r²SCAN+rVV10 run on NaAg5Cl12 (space group P-1) finished: distance to the convex hull = 29 meV atom⁻¹, E_coh = 2.52 eV/atom, density = 3.77 g/cm3
r²SCAN run on tetragonal yttrium oxide chloride, (100) surface, thickness t = 9.7 Å finished: average nearest-neighbor distance = 2.431 Å, film thickness t from the outermost nuclear positions = 7.942 Å, shortest interatomic distance d_min = 2.141 Å
PBEsol run on Hf2N2S (space group P-3m1), at 6 GPa finished: calculated band gap = 0.82 eV
r²SCAN run on Sr2Pt6AlB (space group R-3m) finished: bulk resistivity times mean free path along the axis where the product is largest = 32.4 ×10⁻¹⁶ Ω m²
r²SCAN+rVV10 run on Te2Se (space group P6_3mc), uniaxial [0001] strain of +3%, laterally clamped (remark: doubtful) finished: directionally averaged hole effective mass (harmonic mean) = 0.360 m₀
r²SCAN run on Ba4GeN4 (space group P-1) finished: shear modulus of elasticity = 20.2 GPa, Young's modulus E = 54.1 GPa, Poisson coefficient = 0.34, density = 6.01 g/cm3, B = 55.1 GPa, universal elastic anisotropy index = 1.2
r²SCAN+rVV10 run on SiAsS (space group P-1) finished: calculated band gap = 1.48 eV
r²SCAN+rVV10 run on Tl3CeSm2S6 (space group C2/m) finished: electron effective mass m* = 5.50 m₀